Computed values

Task: estimate the HISS result for TlSe-type InGaTe<sub>2</sub> (I4/mcm).
Answer: unit cell volume 490.1 Å³, number of atoms in the cell 16 and volume per atom 30.63 Å³